With PBEsol, we obtain for hexagonal V$_{4}$In$_{3}$ (P6/mmm) (remark: not the ground state; doubtful: the pseudopotential, basis or grid may have caused an error; without LO-TO splitting) a highest-frequency Γ mode without LO–TO splitting of 369 cm-1.

With PBEsol, we obtain for CuPt-ordered Ga$_{2}$AsSb (remark: without LO-TO splitting) a highest-frequency Γ mode without LO–TO splitting of 249 cm-1.

With HSE06, we obtain for rhombohedral LaPdCuGa (R3m) (remark: without LO-TO splitting) a highest-frequency Γ mode without LO–TO splitting of 194 cm-1.

Calculations on monoclinic Bi$_{2}$Si$_{2}$O$_{7}$ (C2/m) with optB88-vdW (remark: without LO-TO splitting) yield a highest-frequency Γ mode without LO–TO splitting of 973 cm-1.

With PBEsol, we obtain for orthorhombic zirconium monogermanide (Pnma) (remark: without LO-TO splitting) a highest-frequency Γ mode without LO–TO splitting of 264 cm-1.

With PBEsol, we obtain for Sc3InN4 (I4/mmm) (remark: without LO-TO splitting) a highest-frequency Γ mode without LO–TO splitting of 521 cm-1.

With r2SCAN+rVV10, we obtain for tetragonal Ba$_{2}$Sr$_{2}$Sb$_{2}$S (I4/mmm) (remark: has imaginary modes; without LO-TO splitting) a highest-frequency Γ mode without LO–TO splitting of 338 cm-1.

With PET-OMat-S (machine-learned potential), we obtain for Mg2HfZrIr2Ga2 (P-4m2) (remark: without LO-TO splitting) a highest-frequency Γ mode without LO–TO splitting of 282 cm-1.